Rb2PtC2 [P-3m1] by r2SCAN meta-GGA → volume of the unit cell (5 atoms) 131.3 Å³